First-principles data

1. FrCuCm2S4 [Cmcm]: r2SCAN+rVV10 dNN(Cu–S) 2.34 Å, Cm–S nearest-neighbor distance 2.74 Å, dNN(Fr–S) 3.40 Å
2. Ti12In3Ga [P4/mmm]: DFT (r2SCAN) dNN(Ti–Ga) 2.86 Å, closest Ti–Ti contact distance 2.86 Å, dNN(Ti–In) 2.96 Å
3. CeRh2Si2 [I4/mmm]: DFT (r2SCAN) dNN(Rh–Si) 2.41 Å, dNN(Ce–Si) 3.15 Å
4. K2NaCaBr5 [Cmc21]: r2SCAN+rVV10 dNN(Na–Br) 2.72 Å, dNN(Ca–Br) 2.84 Å, dNN(K–Br) 3.18 Å
5. Cs2HgSiTe4 [I-42m]: r2SCAN+rVV10 dNN(Si–Te) 2.55 Å, dNN(Hg–Te) 2.88 Å, closest Cs–Cs contact distance 3.69 Å
6. Ti2ReHg [P4/mmm]: DFT (r2SCAN) dNN(Ti–Re) 2.67 Å, dNN(Ti–Hg) 2.92 Å
7. CsNi2F6 [Fd-3m]: r2SCAN+U dNN(Ni–F) 1.92 Å, dNN(Cs–F) 3.12 Å
8. Ca2Fe22O33 [P1]: r2SCAN+U dNN(Fe–O) 1.88 Å, dNN(Ca–O) 2.29 Å